compound; symmetry; method; ΔE_hull [meV per atom]; cohesion energy [eV/atom]; D_calc [g/cm³]
SrYSe2F; P4/nmm, tetragonal; r2SCAN; 93; 5.17; 4.83